Within DFT (PBE), NaLuO2 (space group I41/amd) is found to have a cell volume of 203.7 Å³ and a number of atoms in the cell of 16. InSc2N3 (space group C2/m) was studied in DFT (PBE), where its volume of the conventional unit cell (24 atoms) equals 336.6 Å³ and its volume per atom equals 14.02 Å³. Within r2SCAN meta-GGA, MnIr8 (space group I4/mmm) is found to have a volume of the unit cell of 253.4 Å³ and a number of formula units Z of 2. Within HSE06 hybrid DFT, Ca3Cu12PdSn16O48 (space group Fmm2) is found to have a cell volume of 3597 Å³, a number of atoms in the cell of 320 and a volume per atom of 11.24 Å³. Within DFT (PBEsol), Mg4Zn4S5Se3 (space group R3m) is found to have a conventional cell volume (hexagonal axes) of 1058 Å³ and a number of formula units Z of 3. Within Stillinger-Weber (force field), CdZn4Te5 (space group R3m) is found to have a unit-cell volume (hexagonal axes, 30 atoms) of 882.9 Å³. Cs2Ag2HfSe2S2 (space group C2) was studied in MACE-MPA-0 (machine-learned potential), where its cell volume V (Z = 2) equals 576.7 Å³. Within PET-OMAD-S+D3(BJ) (machine-learned potential), CdTiSO6 (space group P312) is found to have a cell volume V (9 atoms) of 95.02 Å³ and a volume per atom of 10.56 Å³. Within r²SCAN+D4, GaAl3Sb4 (space group I-42m) is found to have a conventional cell volume of 463.8 Å³ and a number of atoms in the cell of 16. Within DFT (PBE), GeTiO4 (space group Cmmm) is found to have a unit cell volume (12 atoms) of 122.0 Å³. Within MACE-MPA-0 (machine-learned potential), Ba2CuAgGe6 (space group Amm2) is found to have a volume of the unit cell of 458.7 Å³, a number of atoms in the cell of 20 and a volume per atom of 22.94 Å³. brizziite (sodium antimonate) was studied in DFT-LDA, where its cell volume (hexagonal axes, Z = 6) equals 385.2 Å³. TaBaSe2 (space group P-6m2) was studied in DFT (PBEsol), where its unit-cell volume equals 104.5 Å³, its number of formula units Z equals 1 and its volume per atom equals 26.12 Å³. PbZn3S4 (space group P-43m) was studied in MACE-MPA-0+D3(BJ) (machine-learned potential), where its unit-cell volume equals 181.2 Å³ and its number of formula units Z equals 1. Within DFT (PBE), tetragonal scheelite BVO (space group I41/a) is found to have a unit-cell volume (24 atoms) of 314.7 Å³. CoPt2Te4 (space group P-3m1) was studied in r²SCAN+rVV10, where its unit cell volume equals 1763 Å³ and its number of formula units Z equals 11.